Compound  Symmetry  System  Functional  Lowest zone-center optical phonon frequency (negative if imaginary) [cm^-1]  Mean clamped-ion dielectric constant  n∞ (orientational average)
KNa2CdH5  Immm, no. 71  on the lattice of KNa2MgH5  r²SCAN+D4  71.01  3.752  1.937